Te2I2Br2 (P1) by r2SCAN+rVV10 → nearest neighbours (Te–Br) 2.60 Å, nearest neighbours (Te–I) 2.76 Å